First-principles data

wadeite-type K2HfSi3O9 by r2SCAN meta-GGA -> mh* (ab plane) 8.4 m0, c-axis hole effective mass 4.0 m0